DFT results

Ti3Mo2Al in P4/mmm, (110) surface, 9.1 Å film by DFT-HSE06 -> calculated energy gap 0.00 eV
trigonal RbTlPaCl<sub>6</sub> (rubidium thallium protactinium chloride) in P-31c by r2SCAN+rVV10 -> splitting between the top valence band and the next same-spin band 0.00 eV, energy distance to the opposite-spin VBM 2.45 eV
monoclinic BeHg<sub>3</sub>CdSTe<sub>4</sub> in Pm by r2SCAN0 (remark: doubtful: it includes the strain energy of another functional's geometry) -> energy relative to the composition-weighted average of Cd<sub>4</sub>BeSTe<sub>4</sub> and Hg<sub>4</sub>BeSTe<sub>4</sub> in their R3m forms 5.249 meV per atom
rhombohedral intermetallic Li<sub>3</sub>Al<sub>2</sub> in R-3m by DFT-r2SCAN -> ρ<sub>a</sub>(300 K) 9.8 uOhm cm, ρ (I ∥ c) at 300 K 12 uOhm cm
alpha-cristobalite SiO2 in P41212, (100) surface, ending in O over Si, from the bulk band edges by DFT-HSE06 -> VBM depth below vacuum 10.28 eV; vs experiment: SiO2 (amorphous): surface ionisation energy = 9.4 eV
monoclinic Ti<sub>2</sub>V<sub>2</sub>CN in Pm by PET-OMat-S (machine-learned potential) -> E<sub>f</sub> -0.89 eV per atom
W3Al on amorphous ZrO2 by r2SCAN with HSE06 band edges (remark: a learned potential made the glass; doubtful) -> E<sub>F</sub> − E<sub>v</sub> at the interface 3.94 eV
ScZn2SbS3O3 in P1 by DFT-r2SCAN -> ρ<sub>calc</sub> 4.689 g/cm^3, mean NN distance 2.091 angstrom, lattice parameter along the a axis 5.678 angstrom, b 5.816 angstrom, cell parameter along the c axis 5.967 angstrom, avg. distance from O to its 3 NNs 2.048 angstrom
monoclinic YNi<sub>11</sub>Si (yttrium nickel silicide) in C2/m by DFT-r2SCAN -> n(Y 4d) per atom summed over filled states 2.3, occupied Y 4d band center relative to the Fermi level -3.03 eV, n(Ni 3d) per atom summed over filled states 8.8, occupied Ni 3d band center relative to the Fermi level -2.20 eV, n(Si 3p) per atom summed over filled states 3.2, occupied Si 3p band center relative to the Fermi level -4.85 eV
triclinic C<sub>4</sub>H<sub>9</sub>CaCl<sub>2</sub>N<sub>3</sub>O<sub>11</sub> in P-1 by r2SCAN+rVV10 -> EFG tensor eigenvalue V<sub>zz</sub> for Ca 1.57 ×10²¹ V/m², electric field gradient asymmetry η at the calcium nucleus 0.16, modulus of the calcium nuclear quadrupole coupling e²Qq/h 1.55 MHz, Ca NQR frequency ν<sub>NQR</sub> (highest line) 0.332 MHz
amorphous Si<sub>2</sub>N<sub>2</sub>O, H<sub>N</sub> by DFT-HSE06 (remark: this method failed its lab check in oxides; a learned potential made the glass) -> std. dev. of the +2/+1 charge transition level (above VBM, over sites) 0.57 eV, std. dev. of the +1/0 charge transition level (above VBM, over sites) 0.90 eV, std. dev. of the 0/-1 charge transition level (above VBM, over sites) 0.62 eV, std. dev. of the +2/0 charge transition level (above VBM, over sites) 0.64 eV
monoclinic InSiS<sub>3</sub> in C2/m by r2SCAN+rVV10 -> energy above the ground-state hull 61 meV per atom, cohesive energy 4.01 eV per atom, ρ<sub>calc</sub> 3.63 g/cm^3
tetragonal intermetallic Y<sub>2</sub>Ru<sub>5</sub>Ga<sub>9</sub> in I4/mmm by DFT-r2SCAN -> mean ε2 over 800–2500 nm (interband only, no Drude term) 19
orthorhombic intermetallic Mn<sub>3</sub>Co in Cmcm, (010) surface by DFT-r2SCAN -> surface formation energy 1.88 J/m2
monoclinic UCrO<sub>4</sub> (uranium chromium oxide) in P2<sub>1</sub>/c, (001) surface, slab thickness = 5.3 Å by DFT-HSE06 -> total magnetic moment per atom 0.67 μB/atom
monoclinic AgZrVO<sub>5</sub> (silver zirconium vanadium oxide) in C2/c by r2SCAN shifted to the HSE06 gap -> RI (long-wavelength limit) 2.09, high-frequency dielectric constant 4.37, n(589 nm) 2.17, static electronic birefringence 0.100, birefringence value (Δn) at λ = 589 nm 0.119, V-number 19
monoclinic LiSmEuS<sub>3</sub> (lithium samarium europium sulfide) in C2/m by DFT-r2SCAN -> net moment μ<sub>net</sub> not counting the samarium 4f electrons 0.00 μB per formula unit
orthorhombic InGeSiAs in Pmn2<sub>1</sub> by r2SCAN+rVV10 -> static k value 14.8
orthorhombic Cu<sub>3</sub>BO<sub>6</sub> in Pnma by DFT-r2SCAN (remark: the magnetic order is undecided) -> total magnetic moment per atom 0.20 μB/atom
monoclinic niobium diarsenide (NbAs<sub>2</sub>) in C2/m, +1.5% (001) biaxial strain, out-of-plane dimension fixed by r2SCANh+SOC -> strain energy 8.457 meV per atom, ⟨σ<sub>∥</sub>⟩ (tension positive) 4.853 GPa
rhombohedral Cu<sub>3</sub>Co<sub>3</sub>S<sub>8</sub> (copper cobalt sulfide) in R-3m by DFT-r2SCAN -> density of states at the Fermi energy 0.51 per eV per atom
Ca2MgGa3 in Cm by DFT-r2SCAN -> unscreened Drude plasma frequency ħω_p 3.63 eV, lowest principal unscreened plasma frequency 2.59 eV, lowest volume plasmon energy E<sub>p</sub> 12.36 eV, solar absorptance of an opaque sample 43 %, visible transmittance T<sub>vis</sub> at a film thickness of 10 nm 16 %, width of the energy range where the principal components of Re ε differ in sign 0.00 eV
monoclinic Na<sub>2</sub>Cr<sub>2</sub>NpS<sub>6</sub> (sodium chromium neptunium sulfide) in C2/m by DFT-r2SCAN -> cohesive energy 4.26 eV per atom, ρ<sub>calc</sub> 4.15 g/cm^3
D019 AlLa<sub>3</sub>, (11-20) surface by DFT-r2SCAN -> surface formation energy 0.89 J/m2
orthorhombic Ba<sub>2</sub>InTiS<sub>5</sub> (barium indium titanium sulfide) in Cmc2<sub>1</sub>, at a temperature of 600 K by r2SCAN+rVV10 -> median mean free path of heat carriers 16 nm, median group velocity v<sub>g</sub> of the heat carriers 2.3 km s⁻¹, median heat-carrier lifetime 4.9 ps
monoclinic intermetallic V<sub>2</sub>Rh<sub>3</sub>Pt<sub>4</sub> in C2/m by r2SCAN+SOC -> spin part of the magnetisation 0.07 T
orthorhombic intermetallic Sr<sub>2</sub>YIn<sub>3</sub> in Cmmm by DFT-r2SCAN -> ε<sub>2</sub> at 3 eV excluding the intraband (Drude) term 7.9, ε<sub>2</sub> at 5 eV excluding the intraband (Drude) term 4.6
Rb₂RhU₃O₁₂ in R3̄m by DFT-r2SCAN -> magnitude of the Rh spin magnetic moment with spin-orbit coupling 0.49 μB
monoclinic La<sub>4</sub>AsPTe<sub>2</sub> in P2/m by r2SCAN+rVV10 -> occupied As 4p band center relative to the Fermi level -2.56 eV, n(P 3p) per atom summed over filled states 3.8, occupied P 3p band center relative to the Fermi level -2.64 eV, n(Te 5s) per atom summed over filled states 1.6, occupied Te 5s band center relative to the Fermi level -11.86 eV, n(Te 5p) per atom summed over filled states 4.4
bixbyite In2O3 in Ia-3, W on In's site next to a vacancy of In by PBE0 (remark: the host may rearrange around W_In–v_In(+3)) -> (3+/0) CTL above the VBM 1.60 eV
amorphous Ga62Zn38 oxide by r2SCAN+rVV10 (remark: a learned potential made the glass) -> Cahill-Pohl minimum thermal conductivity at 300 K 0.96 W/mK, Cahill-Pohl minimum thermal conductivity at high temperature 1.1 W/mK, longitudinal acoustic (LA) sound velocity v<sub>LA</sub> 5.04 km s⁻¹, S-wave velocity 2.63 km s⁻¹
rhombohedral Nb<sub>2</sub>Ba<sub>4</sub>TeO<sub>12</sub> in R3m, V<sub>Te</sub> by r2SCAN with HSE06 band edges -> 300 K emission peak width (FWHM) for capture of a VBM hole by the -2 charge state 0.74 eV